Calculated properties

compound; symmetry; theory; result; lab value
CsCl-type thallium monoiodide; -; r2SCAN, on the structure from PBE0; ε_∞ (r2SCAN) 6.12; TlI (Cmcm): electronic permittivity 7.7 (square of refractive index, labelled sodium D line)
BaCrKO4; Pnma; r2SCAN+U; "effective mass of holes in the b direction 2.4 m0; c-axis hole effective mass 4.1 m0; hole effective mass along the a axis 6.5 m0"; -